AgMg2InTe4 (No. 121), vacancy on the Ag sublattice, in the growth that favours it most
functional: r2SCAN+rVV10 with HSE06 band edges
remark: further charges may be stable
defect formation energy ΔHD,q (q = 0, EF = EV): 1.14 eV
defect formation energy ΔHD,q (q = -1, EF = EV): 1.37 eV

BaV8O21 (No. 2), vacancy on the vanadium sublattice, site 2i at 0.46 0.18 0.08, in the growth that favours it most
functional: r2SCAN with HSE06 band edges
remark: further charges may be stable
defect formation energy ΔHD,q (q = +1, EF = EV): 4.33 eV
defect formation energy ΔHD,q (q = 0, EF = EV): 5.19 eV
defect formation energy ΔHD,q (q = -1, EF = EV): 5.88 eV
defect formation energy ΔHD,q (q = -2, EF = EV): 8.58 eV
defect formation energy ΔHD,q (q = -3, EF = EV): 11.23 eV
defect formation energy ΔHD,q (q = -4, EF = EV): 13.64 eV